Computed values

Formula  Space group  Functional  Remark  Result  experimental value
Co₄NiIr₄  I4/mmm, #139  DFT-r2SCAN  -  theoretical density 15.8 g/cm³  -
Y4MnN5  Pmmn  DFT-r2SCAN  -  theoretical density 5.84 g/cm³; energy relative to competing phases 37 meV per atom; cohesive energy of the solid 6.01 eV/atom  -
Rb₃CeF₆  Fm3̄m, #225  r2SCAN+U  -  theoretical density 3.58 g/cm³  -
Sr₂YMnO₅  P2₁/m, #11  r2SCAN+U  -  theoretical density 5.22 g/cm³; energy relative to competing phases 71 meV per atom  -
SmHgW₂O₈  P1̄, #2  r2SCAN+rVV10  -  theoretical density 6.68 g/cm³  -
amorphous 63.9Ga₂O₃·36.1SiO₂  -  r2SCAN+rVV10  a learned potential made the glass  density (d) 4.347 g/cm³; Young's modulus (Y) 88.905 GPa; cation coordination number (mean) 4.398; average distance between bonded atoms 1.835 Å; formation energy E_f -2.205 eV/atom  -
YZr₂Te₃  Imm2, #44  r2SCAN+rVV10  -  theoretical density 7.08 g/cm³; energy relative to competing phases 64 meV per atom; cohesive energy of the solid 5.17 eV/atom; D(E_F) 0.38 per eV per atom  -
amorphous 79.8SiO₂·9.3Al₂O₃·10.9GeO₂  -  r2SCAN+rVV10  a learned potential made the glass; the cells have voids  mass per unit volume 2.43 g/cm³  -
vacancy-ordered double perovskite Cs₂TeCl₆  -  r2SCAN+rVV10  -  theoretical density 3.61 g/cm³; energy relative to competing phases -107 meV per atom; cohesive energy of the solid 2.94 eV/atom  density = 3.51 g/cm³ (cubic)
LiCuO2  Fd-3m  r2SCAN+U+rVV10  -  theoretical density 5.03 g/cm³; energy relative to competing phases 7 meV per atom  -
SrMgIn₂O₅  P2₁/m, #11  DFT-r2SCAN  -  theoretical density 6.01 g/cm³  -
HfVBr₆  R3, #146  r2SCAN+U  -  theoretical density 4.74 g/cm³; energy relative to competing phases -13 meV per atom  -
Al2B2O  R-3m  DFT-PBEsol  -  theoretical density 3.23 g/cm³; energy relative to competing phases 176 meV per atom; D(E_F) 0.16 per eV per atom  -
pyrochlore Sc₂Si₂O₇  -  r2SCAN+rVV10  -  theoretical density 4.30 g/cm³; energy relative to competing phases 43 meV per atom; cohesive energy of the solid 6.88 eV/atom  density = 4.28 g/cm³ (pyrochlore)
amorphous Si66Ca34 oxynitride with 26% N  -  r2SCAN+rVV10  a learned potential made the glass  mass per unit volume 2.83 g/cm³  -
Pb₄Se₃Te  R3m, #160  DFT-r2SCAN  -  theoretical density 6.201 g/cm³; mean nearest-neighbour (NN) spacing 2.890 Å; lattice parameter along the a axis 4.238 Å; lattice parameter c 61.63 Å; average Pb-site bond length (4 nearest neighbors) 3.068 Å  -